Calculated properties

C6H11NO3S (#5)
functional: r2SCAN+rVV10
size of the S NMR quadrupolar coupling C_Q: 44.4 MHz
highest S NQR frequency: 23.6 MHz

SiAsSe3 (#148)
functional: r2SCAN+rVV10 shifted to the HSE06 gap
long-wavelength refractive index: 2.98
electronic dielectric constant: 8.88
optical constant n at 589 nm: 3.49
Δn(λ → ∞): 0.325
double refraction for 589 nm light: 0.399
photon energy at which the direct absorption coefficient reaches 1 μm⁻¹: 2.21 eV

Ni5AgCu4Al2 (#8)
functional: HSE06
mean atomic volume: 11.9 A^3/atom

Ba4FeRuO8 (Cmmm)
functional: r2SCAN+U
E_hull: 0.0 meV per atom
D_calc: 6.40 g/cm³

ZrFe3Ge2 (#59)
functional: r2SCAN
mean atomic volume: 14.7 A^3/atom

Y2Ti2Rh3 (#166)
functional: PBEsol+DMFT
computed VBM–CBM gap: 0.00 eV

Rh5Al3 (Cmmm), -1% biaxial strain in the (010) plane
functional: CHGNet 0.3.0 (machine-learned potential)
strain energy per atom: 1.907 meV per atom
avg. in-plane stress (+ = tension): -2.157 GPa

Ba6IrO2 (#15)
functional: r2SCAN+rVV10
formation energy per atom: -1.28 eV per atom

CrAl (#129)
functional: HSE06
mean atomic volume: 12.7 A^3/atom

Y2RuAu (P4/mmm)
functional: r2SCAN
⟨q_Bader⟩(Y): 1.60 e
⟨q_Bader⟩(Ru): -1.76 e
⟨q_Bader⟩(Au): -1.45 e

β-V2O(PO4) (#141)
functional: r2SCAN+U
G-modulus: 93.7 GPa
elastic modulus (E): 238 GPa
lateral contraction ratio ν: 0.27
D_calc: 3.91 g/cm³
bulk modulus −V(∂P/∂V): 171 GPa
universal anisotropy index A^U: 0.19

Cu2ZnGeSe4 (#82)
functional: r2SCAN
rms displacement of Cu along c at 298 K: 0.126 Å
r.m.s. amplitude of thermal vibration of Cu transverse to the c-axis at T = 298 K: 0.127 Å
rms displacement of Zn along c at 298 K: 0.113 Å
r.m.s. amplitude of thermal vibration of Zn transverse to the c-axis at T = 298 K: 0.115 Å
rms displacement of Ge along c at 298 K: 0.090 Å
r.m.s. amplitude of thermal vibration of Ge transverse to the c-axis at T = 298 K: 0.092 Å

SrIrGe3 (#107)
functional: r2SCAN
density of electronic states at ε_F: 0.32 per eV per atom

GaAl3N3Sb (#156), 2D sheet, 1-layer slab
functional: rVV10
remark: doubtful
cleavage energy: 0.57 J/m^2

Ca6Ag2Zn (#69)
functional: r2SCAN
real part of the dielectric constant at a wavelength of 633 nm: -10
imaginary part of the dielectric function at 633 nm: 4.5

hexagonal Ti(10-10)/cubic SrS(100) stack
functional: r2SCAN+rVV10
remark: this method failed a lab check: work of separation
work of interfacial separation: 1.22 J/m^2

Zr4Os2N (Fd-3m)
functional: r2SCAN
real part of the dielectric constant at a wavelength of 633 nm: 4.0
imaginary part of the dielectric function at 633 nm: 26

Mg3Nb6O11 (P-3m1)
functional: HSE06
formation energy per atom: -2.56 eV per atom

Nb3WIr4 (#47)
functional: r2SCAN
absorption cross section per particle volume (C_abs/V) for a small sphere immersed in water, 400 to 700 nm: 8.1 μm²/μm³
absorption cross section per particle volume (C_abs/V) for a small sphere immersed in water, 700 to 1350 nm: 6.0 μm²/μm³

Ag3In (C2/m), Cd substituting for In, 1 in 8
functional: r2SCAN
average DOS within approximately ±0.4 eV of the Fermi level: 0.295 states/eV per atom

La3Ir2Ga2 (Pbcm)
functional: r2SCAN
nearest-neighbour bond length d(Ir–Ga): 2.61 Å
nearest-neighbour bond length d(La–Ir): 2.91 Å
nearest-neighbour bond length d(La–Ga): 3.11 Å

CoAl(110) on V-ended VB2(0001) (aluminium diboride structure)
functional: r2SCAN+rVV10
work of separation (WoS): 4.93 J/m^2
work of adhesion (limited to the metal's work of cohesion): 4.93 J/m^2
equilibrium interface separation d_eq: 2.12 Å

AlC3NH8Cl2 (#2)
functional: r2SCAN+rVV10
Pugh's ductility index (B/G): 1.92
P-wave velocity V_P: 3.49 km/s
shear wave velocity: 1.94 km/s
average acoustic velocity: 2.16 km/s
θ_Debye: 288 K
glass limit of κ_lat: 0.82 W/(m·K)

Hg3HfSe2Br6 (#14)
functional: MS1
computed VBM–CBM gap: 2.30 eV